First-principles data

| Crystal | Space group | Method | Result |
|---|---|---|---|
| NbMoAs2 | P21/m, no. 11 | r2SCAN meta-GGA | conventional cell volume 137.3 Å³; number of atoms in the cell 8 |
| V6NiTe | Pm-3, no. 200 | GGA-PBE | volume of the conventional unit cell (Z = 1) 111.4 Å³ |